formula; symmetry; system; theory; remark; result
BiMgO(BO3); Pbcn; -; r²SCAN+rVV10; -; energy of formation -2.32 eV/atom
MnNi2; I4/mmm, no. 139; -; r²SCAN+rVV10; -; "density 8.53 g/cm³; cohesive energy 4.55 eV/atom; states at Fermi level 0.833 per eV per atom"
molybdenum phosphide (MoP); P-6m2, no. 187; ε = +1.6% along [0001], all other strain components zero; r2SCAN; -; phonon-limited resistivity at 300 K 11.9 μΩ cm
NaNi2TeO6; Ama2; -; r²SCAN+rVV10; -; calculated least direct gap 0.54 eV
AlCo2Sc; Fm-3m, no. 225; -; r2SCAN; the magnetic order is undecided; "largest atomic moment 0.64 μB; magnetisation 0.00 T; size of the spin polarisation at Fermi level 0.0 %; lead of parallel spins over the best other order -1 meV per magnetic atom"
In2NP; P-4m2, no. 115; -; PET-OMAD-S (machine-learned potential); -; bulk modulus 91 GPa
NiTiS2; P-3m1; -; r2SCAN; -; energy of formation -1.12 eV/atom
I5NbZr; P-1, no. 2; -; HSE06; -; calculated band gap 1.45 eV
N3Nb2; P-3m1, no. 164; -; PET-OMat-S (machine-learned potential); -; lowest optical phonon at the zone centre (negative if imaginary) 157.7 cm⁻¹
Br3GeLi; R-3, no. 148; -; HSE06; -; calculated band gap 3.82 eV
AlSeCl7; R3m; -; r²SCAN+D4; -; density 1.94 g/cm³
antiperovskite BPbSc3; -; -; PET-OMAD-S (machine-learned potential); without LO-TO splitting; top optical phonon 474 cm-1
SmRh6ZnAs3; P-6m2; -; r2SCAN; -; volume 15.5 Å³/atom
CuAlO2–CuGaO2 alloy (50% CuGaO2) doped with Mg to 10^20.7 cm⁻³, grown at 700 °C, anion share 0.6, copper share 1 and a hydrogen partial pressure of 10^−2 bar, with a post-growth anneal at 600 °C; -; -; r²SCAN; hydrogen from H2 or its compound with the anion, whichever gives it the lower chemical potential; "log10 of the holes per cm³ 19.04; acceptor level 0.497 eV"
NbS4Tl3; I-43m, no. 217; -; r²SCAN+rVV10; -; volume 27.9 Å³/atom
Cu41Ni10Sc2Zr12; P-6, no. 174; -; r2SCAN; -; volume 13.5 Å³/atom
S4Sb2Sr; R-3m, no. 166; -; HSE06; -; calculated band gap 1.42 eV
Cd2MgSr; Fm-3m, no. 225; -; r2SCAN; -; "density 5.28 g/cm³; energy above competing phases 54 meV/atom; cohesive energy 1.65 eV/atom; states at Fermi level 0.57 per eV per atom"
Al20Ga26In2N48 doped with oxygen and strained to +1.5%; -; -; HSE (32% exact exchange); -; energy over the unstrained binaries 30 meV per cation
IrPt2W3; P-6m2, no. 187; -; r2SCAN; -; "density 20.61 g/cm³; cohesive energy 7.17 eV/atom; states at Fermi level 0.60 per eV per atom"
B2CTe; R3m, no. 160; 2D sheet, 1-layer; rev-vdW-DF2; -; cleavage energy 0.67 J/m2
Al4PSbAs2; I-4; neutral Sb-on-P antisite, 32-atom cell, from the pure elements; r2SCAN; -; defect formation energy 1.14 eV
antifluorite Rb2Se; Fm-3m; -2.25% biaxial strain in the (001) plane, other dimensions held; r2SCAN; doubtful; hole mass (harmonic mean over directions) 2.452 m_e
GdAlWO6; Pna21; -; r²SCAN+U; -; "density 7.64 g/cm³; energy above competing phases -17 meV/atom"